DFT results

TaNbMo2As4 (Pm), 1 + 1 superlattice by PBE -> mean interatomic distance between niobium and its 6 nearest neighbouring atoms 2.675 Å, mean interatomic distance between tantalum and its 6 nearest neighbouring atoms 2.674 Å